- YAl3O6 [C2/c, monoclinic], (001) slab, 10.2 Å thick layer: DFT-PBEsol surface IP 6.27 eV
- Li2IrIn [F-43m, cubic]: DFT (r2SCAN) resistivity ρ at 300 K 7.7 uOhm cm